Computed values

In8 Ir2 Sr1 (space group Pbam, #55) | r2SCAN | unit cell volume (Z = 4) 1002 Å³
Au1 Cu1 Li1 (space group Imma, #74) | SevenNet-0 (machine-learned potential) | unit cell volume (12 atoms) 200.2 Å³
Co1 Rh1 Zr4 (space group I422, #97) | PBEsol | unit cell volume (Z = 2) 221.3 Å³ | volume per atom 18.44 Å³
Pb3Zn2S3Se2 (space group Cm) | PBEsol | unit cell volume (Z = 2) 525.2 Å³
SnGe (space group F-43m) | WC | unit cell volume 229.3 Å³ | number of formula units Z 4
Al2 Ca1 Se4 (space group R-3m, #166) | r2SCAN | unit cell volume (hexagonal axes) 554.8 Å³ | number of formula units Z 3
C4 Ta3 W1 (space group Amm2, #38) | r2SCAN | unit cell volume 218.1 Å³ | number of formula units Z 2
As1 In5 P4 (space group I-4m2, #119) | PBEsol | unit cell volume 519.0 Å³ | number of formula units Z 2 | volume per atom 25.95 Å³
In2 Li2 S5 Zn1 (space group P-1, #2) | LDA | unit cell volume 343.0 Å³ | number of atoms in the cell 20
Bi4 Ho1 Sb12 (space group R-3m, #166) | r2SCAN | unit cell volume (hexagonal axes) 1642 Å³ | number of atoms in the cell 51
Ag10 In1 Sn1 (space group C2/m, #12) | HSE06 | unit cell volume (Z = 2) 443.9 Å³
LuYOsAg (space group F-43m) | PBE | unit cell volume (16 atoms) 334.8 Å³ | volume per atom 20.92 Å³
Hf1 N2 Y1 (space group Fd-3m, #227) | r2SCAN | unit cell volume (Z = 16) 822.4 Å³
Co3Ag2Ru3 (space group P3m1) | HSE06 (remark: not the ground state; doubtful) | unit cell volume (Z = 1) 113.0 Å³ | volume per atom 14.12 Å³
CuAu-ordered GaAlAs₂ (space group P-4m2, #115) | MACE-MPA-0+D3(BJ) (machine-learned potential) | unit cell volume 91.42 Å³ | number of formula units Z 1 | volume per atom 22.85 Å³
Cu2MgO4 (space group Fd-3m) | r2SCAN+U | unit cell volume (56 atoms) 571.2 Å³
HfNiGe2 (space group P4/nmm) | r2SCAN | unit cell volume 126.3 Å³ | number of atoms in the cell 8
HfNbAu (space group P4/nmm) | PBEsol | unit cell volume 109.8 Å³ | number of atoms in the cell 6
Ho2 In1 Rh3 (space group P-3m1, #164) | r2SCAN | unit cell volume 219.5 Å³ | number of formula units Z 2
InGaSSe (space group R3m) | vdW-DF-cx | unit cell volume (hexagonal axes) 309.2 Å³ | number of atoms in the cell 12
Ag1 Co1 (space group P4/nmm, #129) | LDA | unit cell volume 52.48 Å³ | number of atoms in the cell 4
Cu3Ge (space group I4/mmm) | r2SCAN+rVV10 | unit cell volume 97.92 Å³ | number of formula units Z 2
Ag2 In2 S1 Te3 (space group C2, #5) | r2SCAN+rVV10 | unit cell volume 493.1 Å³ | number of formula units Z 2 | volume per atom 30.82 Å³
Ag2 Cd1 Ge1 S1 Te3 (space group Ama2, #40) | PBEsol | unit cell volume 917.9 Å³ | number of atoms in the cell 32